{"compound": "P4/nmm SnO(001) on P-3m1 MgO2H2(0001)", "method": "r²SCAN+rVV10 with HSE06 band edges", "valence offset (film less substrate) [eV]": 1.24, "conduction offset (film less substrate) [eV]": -5.07}
{"compound": "CuAl", "space_group": "Pmma, #51", "method": "r²SCAN", "vibrational free energy (50 K) [meV/atom]": 39, "vibrational free energy (100 K) [meV/atom]": 36, "vibrational free energy (200 K) [meV/atom]": 22, "vibrational free energy (298 K) [meV/atom]": -3, "vibrational free energy (600 K) [meV/atom]": -120, "vibrational free energy (1000 K) [meV/atom]": -335}
{"compound": "Hf4PdAl", "space_group": "I422, #97", "method": "r²SCAN", "interband ε2 (0.5 eV)": 99, "interband ε2 (0.75 eV)": 83, "interband ε2 (1 eV)": 52, "interband ε2 (1.25 eV)": 36, "interband ε2 (1.5 eV)": 30, "interband ε2 (2 eV)": 17}
{"compound": "MgGe2O5", "space_group": "P-1", "system": "N on O's site, site 2i at 0.41 0.2 0.0, in the growth that favours it most", "method": "r²SCAN with HSE06 band edges", "formation energy with Fermi level at valence band top (charge +1) [eV]": 0.91, "formation energy with Fermi level at valence band top (charge 0) [eV]": 2.64, "formation energy with Fermi level at valence band top (charge -1) [eV]": 5.19}
{"compound": "La6AlSb2", "space_group": "P-62m", "method": "r²SCAN+rVV10", "bulk modulus [GPa]": 47}
{"compound": "Mg6ZnCoO8", "space_group": "P4/mmm, #123", "method": "r²SCAN+U", "energy above hull [meV/atom]": 12, "density [g/cm³]": 4.39}
{"compound": "TiAs2S6", "space_group": "R3, #146", "system": "(0001) in-plane biaxial strain of +1.5%", "method": "rVV10", "remark": "without LO-TO splitting", "highest zone-center phonon [cm⁻¹]": 361}
{"compound": "TiMnSb", "space_group": "P4/nmm, #129", "system": "(001) face, t_film = 6.0 Å", "method": "PBEsol+DMFT", "largest lasting moment of a d shell in the paramagnet [μB]": 0.249, "largest instantaneous moment of a d shell [μB]": 1.976, "mass enhancement of the quasiparticles": 1.324}
{"compound": "Sr2GaWO6", "space_group": "P21/c", "method": "r²SCAN+U", "magnetic moment [μB per atom]": 0.10}
{"compound": "TlP2IO8", "space_group": "C2/m, #12", "method": "HSE", "theoretical band gap [eV]": 3.54}
{"compound": "LaErS3", "space_group": "P21/m, #11", "system": "(001) face, S termination above Er, from the bulk band edges", "method": "r²SCAN", "remark": "4f levels left out", "surface electron affinity [eV]": 4.29}
{"compound": "CrPd2Pt", "space_group": "P4/mmm, #123", "method": "r²SCAN", "field gradient Vzz (Pd) [×10²¹ V/m²]": -3.77, "field gradient's asymmetry (Pd)": 0.61}
{"compound": "film of a-Ta0.6Si0.4O2.3 on 4H-SiC", "method": "r²SCAN with hybrid band edges", "remark": "a learned potential made the glass", "hole barrier [eV]": 2.394}
{"compound": "TaPt2Cu", "space_group": "Pmmn, #59", "method": "r²SCAN", "field gradient Vzz (Ta) [×10²¹ V/m²]": 4.81, "quadrupole coupling size (Ta) [MHz]": 369, "highest NQR line (Ta) [MHz]": 79.0, "field gradient Vzz (Cu) [×10²¹ V/m²]": 2.17, "field gradient's asymmetry (Cu)": 0.33}
{"compound": "TaNb2Mo2", "space_group": "Cmcm, #63", "method": "r²SCAN", "unscreened plasma energy of free electrons [eV]": 7.03, "least unscreened plasma energy over polarisations [eV]": 6.42, "lowest plasmon [eV]": 10.91, "plasmonic quality −ε1/ε2 at 633 nm": 0.18, "sunlight absorbed by an opaque piece [%]": 33, "daylight through a 10 nm film [%]": 19}
{"compound": "CsCrO3Cl", "space_group": "Pnma", "method": "r²SCAN", "rms displacement along one axis at 0 K (Cs) [Å]": 0.052, "rms displacement along one axis at 0 K (Cr) [Å]": 0.052, "rms displacement along one axis at 0 K (Cl) [Å]": 0.071, "rms displacement along one axis at 0 K (O) [Å]": 0.079}
{"compound": "Nb5S2", "space_group": "I4/mmm, #139", "system": "(001) face, S termination above Nb", "method": "r²SCAN+rVV10", "work function [eV]": 4.22}
{"compound": "MnSc2S4", "space_group": "C2/m, #12", "system": "T = 300 K", "method": "r²SCAN", "frequency below which heat is carried in 100 nm grains (50%) [cm-1]": 85, "frequency below which heat is carried in 100 nm grains (90%) [cm-1]": 256}
{"compound": "Ni7AuAl4", "space_group": "Pm, #6", "method": "EAM (force field)", "shear modulus (Hill average) [GPa]": 27.11, "Young's modulus (Hill average) [GPa]": 71.93, "Poisson's ratio (Hill average)": 0.327, "longitudinal speed of sound in a polycrystal [km/s]": 3.782, "transverse speed of sound in a polycrystal [km/s]": 1.919, "elastic Debye temperature [K]": 269.2}
{"compound": "Ta3Co4B7", "space_group": "Cmcm", "method": "r²SCAN", "nearest neighbours (B–B) [Å]": 1.73, "nearest neighbours (Co–B) [Å]": 2.02, "nearest neighbours (Ta–B) [Å]": 2.38}
{"compound": "1L-PtTeS/1L-MoSeTe", "method": "r²SCAN+rVV10", "remark": "unreliable, as it has next to no gap", "binding energy [meV/Å²]": 17.5, "spacing [Å]": 3.49, "interface dipole [eV]": 0.490}
{"compound": "double perovskite Mn2FeReO6", "method": "HSE", "theoretical band gap [eV]": 0.91}
{"compound": "Ti2Ir6B", "space_group": "Fm-3m, #225", "method": "the Boltzmann equation for a metal (r²SCAN, scaled by Ziman's formula, with PBEsol's spin-orbit correction)", "phonon-limited resistivity at 77 K by Ziman's formula in r2SCAN, with any correction for spin-orbit coupling [μΩ cm]": 3.09}
{"compound": "MoRuBe", "space_group": "Pnma, #62", "method": "r²SCAN+rVV10", "formation energy [eV per atom]": -0.15}
{"compound": "Ba2GeTe2S2", "space_group": "P21/m, #11", "system": "conduction electrons", "method": "r²SCAN+SOC", "remark": "The undoped crystal's own electrons and holes change the coefficient by 10 μV/K or more up to 10¹⁸ per cm³ at 900 K, and the second set's often at heavier doping and lower temperature too. Those values hang on the gap, and on giving electrons and holes the same relaxation time. r2SCAN usually makes a gap too narrow. HSE06 gives these bands a gap of 1.49 eV", "Seebeck coefficient at 900 K (doping 1e+18 per cm³) [μV/K]": -615, "Seebeck coefficient at 900 K (doping 1e+19 per cm³) [μV/K]": -428, "Seebeck coefficient at 900 K (doping 1e+20 per cm³) [μV/K]": -238, "Seebeck coefficient at 900 K (doping 1e+21 per cm³) [μV/K]": -84}
{"compound": "Mn3SnCl8", "space_group": "R-3m, #166", "method": "r²SCAN+U+rVV10", "formation energy [eV per atom]": -1.47}
{"compound": "TlAc4I5", "space_group": "C2/m, #12", "method": "r²SCAN+rVV10", "plasma frequency [eV]": 2.43, "rms Fermi velocity [×10⁵ m/s]": 4.52, "resistivity times mean free path [×10⁻¹⁶ Ω m²]": 38.5, "lowest plasma frequency [eV]": 1.18, "highest plasma frequency [eV]": 2.86, "resistivity times mean free path along best axis [×10⁻¹⁶ Ω m²]": 26.7}
{"compound": "Li2ScNpSe4", "space_group": "P2/m", "method": "r²SCAN", "electron mass (along b) [m_e]": 0.31, "electron mass (at 4° from the normal to the ab plane) [m_e]": 0.54, "electron mass (at 4° from a) [m_e]": 0.91}
{"compound": "tetragonal zircon BiVO4", "space_group": "I41/amd", "system": "interstitial H, in the growth that favours it most", "method": "r²SCAN with HSE06 band edges", "remark": "further charges may be stable", "formation energy with Fermi level in mid gap [eV]": 0.16}
{"compound": "wurtz-stannite Ag2CdSiS4", "method": "r²SCAN", "density [g/cm³]": 4.52, "energy above competing phases [meV/atom]": -13, "cohesive energy [eV/atom]": 3.49}
{"compound": "Ca2AlOsO6", "space_group": "P21/c", "method": "r²SCAN", "energy above hull [meV/atom]": 0.0, "cohesive energy [eV/atom]": 5.92, "density [g/cm³]": 6.05, "formation energy with spin-orbit coupling [eV/atom]": -2.633}
{"compound": "Sc3GaO6", "space_group": "Ia-3", "method": "GGA-PBEsol", "theoretical band gap [eV]": 2.68}